Simulation summary

Within MACE-MPA-0 (machine-learned potential), Sr₂P (space group R3̄m, #166) is found to have a unit cell volume (hexagonal axes) of 368.2 Å³, a number of formula units Z of 3 and a volume per atom of 40.91 Å³.
Within r²SCAN, wurtzite MgO (space group P63mc) is found to have a unit cell volume of 46.94 Å³ and a number of atoms in the cell of 4.